Calculated properties

When Al<sub>0.55</sub>Hf<sub>0.45</sub>O<sub>0.76</sub>N<sub>0.65</sub> glass is calculated with r2SCAN+rVV10 (remark: a learned potential made the glass), the Cahill–Pohl κ<sub>min</sub> at 300 K is 1.1 W/mK, the high-temperature k<sub>min</sub> from the Cahill model is 1.3 W/mK, the longitudinal speed of sound is 5.88 km/s and the transverse elastic wave velocity is 3.10 km/s.
When a (010)-oriented surface of SiTe<sub>3</sub> [Pnma] (outermost layer Te, subsurface SiTe) is calculated with r2SCAN+rVV10, the mean tensile surface stress (τ<sub>11</sub> + τ<sub>22</sub>)/2 is 0.6 N/m.
We ran r2SCAN on Li2BeGeS4 [I-4] and found that its magnitude of the Ge quadrupole coupling constant is 0.478 MHz, its highest pure quadrupole resonance frequency of germanium is 0.080 MHz, its zz component of the S electric-field-gradient tensor in its principal axis system is 15.0 ×10²¹ V/m², its asymmetry parameter of the electric field gradient at S is 0.38, its magnitude of the S quadrupole coupling constant is 25.2 MHz and its highest pure quadrupole resonance frequency of sulfur is 12.9 MHz.
When Au<sub>2</sub>CuSbS<sub>4</sub> [I-42m] is calculated with WC, the mean density of states in a window of roughly ±0.2 eV centred on E<sub>F</sub> is 0.354 states/eV per atom.
We ran r2SCAN+U+rVV10 on NiSbO(PO4) [P212121] and found that its volume per atom is 12.0 A^3/atom.
When corundum-type V2O3 [R-3c] is calculated with PBEsol (remark: doubtful; without LO-TO splitting), the highest phonon wavenumber at q = 0 (without LO–TO splitting) is 633 cm⁻¹.
When monoclinic CsCoPO<sub>4</sub> is calculated with r2SCAN+U, the energy above hull (E<sub>hull</sub>) is 0.0 meV per atom and the crystal density is 4.04 g/cm3.
When the La-Ni-Pd-Ga compound LaNiPdGa<sub>2</sub> [P4/nmm] is calculated with r2SCAN, the reflectivity (450 nm) is 49 %, the reflectivity (550 nm) is 56 %, the reflectivity (633 nm) is 60 % and the reflectivity (650 nm) is 60 %.
We ran r2SCAN on the Nb-Ni-Ru compound NbNiRu<sub>2</sub> [P4/mmm] and found that its mean atoms-in-molecules (AIM) charge on Nb is 1.33 e, its mean atoms-in-molecules (AIM) charge on Ni is -0.32 e and its mean atoms-in-molecules (AIM) charge on Ru is -0.51 e.
When the Mg-Hf-Co compound MgHf<sub>2</sub>Co<sub>3</sub> [P4/mmm] is calculated with r2SCAN, the resistivity × MFP, worst axis is 56.7 ×10⁻¹⁶ Ω m².
When SrCa<sub>2</sub>S<sub>3</sub> (strontium calcium sulfide) [Immm] (at 300 K) is calculated with r2SCAN, the cubic anharmonic force as a percentage of the harmonic force at classical thermal displacements is 17, the percentage of the inverse lifetime of heat-carrying phonons due to four-phonon collisions is 11 and the coherence contribution to lattice thermal conductivity in percent is 2.
We ran r2SCAN on SrAgRhF<sub>6</sub> (strontium silver rhodium fluoride) [P312] and found that its in-plane electron effective mass m*<sub>ab</sub> is 8.6 m₀ and its electron effective mass along c is 7.7 m₀.
We ran r2SCAN + spin-orbit coupling on CaTiS<sub>3</sub> (calcium titanium sulfide) [Pnma] (remark: The undoped crystal's own electrons and holes change the coefficient by 10 μV/K or more up to 10¹⁸ per cm³ at 600 K and up to 10¹⁹ at 900 K, and the second set's often at heavier doping and lower temperature too. Those values, of which some even have their sign reversed, hang on the gap, and on giving electrons and holes the same relaxation time. r2SCAN usually makes a gap too narrow. HSE06 gives these bands a gap of 1.00 eV) and found that its intrinsic Seebeck coefficient at 300 K is 18 μV K⁻¹, its intrinsic Seebeck coefficient at 600 K is -52 μV K⁻¹ and its intrinsic Seebeck coefficient at 900 K is -76 μV K⁻¹.
When YFe2SiGe [I4mm] is calculated with HSE06 (remark: doubtful: it relaxed to a cell whose proportions differ from the given one's by over 8%), the theoretical energy gap is 0.00 eV.
We ran r2SCAN+rVV10 on C<sub>34</sub>H<sub>28</sub>Cl<sub>4</sub>Cu<sub>2</sub>N<sub>2</sub>O<sub>8</sub> [P-1] and found that its theoretical energy gap is 1.39 eV.
We ran r2SCAN on ordered Mo<sub>2</sub>Ga<sub>0.5</sub>Al<sub>0.5</sub>C [P-6m2] and found that its elastic shear modulus is 114 GPa, its Young modulus is 289 GPa, its Poisson ratio is 0.26, its crystal density is 7.92 g/cm3, its inverse volume compressibility is 201 GPa and its universal anisotropy is 0.34.